Formula & Symmetry & Method & Remark & Result \\
\hline
orthorhombic NaPdZn & Amm2, orthorhombic & DFT (r2SCAN) & - & volume of the unit cell (Z = 52) 3368 Å³ \\
monoclinic AuInSTe & Cc, monoclinic & DFT-PBEsol & doubtful: two programs disagree under PBEsol & volume of the unit cell (16 atoms) 440.5 Å³; volume per atom 27.53 Å³ \\
tetragonal Sr$_{2}$GaAl$_{7}$ & P$\bar{4}$m2, tetragonal & DFT (r2SCAN) & - & volume of the unit cell 221.1 Å³; number of formula units Z 1; volume per atom 22.11 Å³ \\
orthorhombic Zr$_{3}$C$_{2}$N & Immm, orthorhombic & DFT (r2SCAN) & - & volume of the unit cell 152.9 Å³; number of atoms in the cell 12; volume per atom 12.74 Å³ \\